DFT results

SrCo3Al2 in P6/mmm | PBEsol | cell volume V (Z = 1): 91.53 Å³
NiPd₂Ge₄ in C2/m, no. 12 | PBEsol | unit cell volume (14 atoms): 226.7 Å³